At the WC level, B2 ScCu (Pm-3m) shows a computed band gap of 0.0 eV. In experiments on ScCu (Pm-3m), the band gap is 0 eV (CsCl type, a metal, no gap).